We ran r2SCAN meta-GGA on Li2BeH4 in I-4 and found that its r2SCAN electronic dielectric constant is 2.87.

We ran r2SCAN meta-GGA on BaH2TeO2F4 in Pmn21 and found that its average volume per atom is 14 Å^3/atom.